Simulation summary

When ordered Mg₀.₅Zn₀.₅ (Pnma, #62) is calculated with r2SCAN meta-GGA, the real part of the relative permittivity at 633 nm is -28 and the imaginary part of the dielectric function at 633 nm is 37.
We ran r2SCAN meta-GGA on Ni₁₂CuSn₃ (P4/mmm, #123) and found that its Cu local moment is 0.04 Bohr magnetons.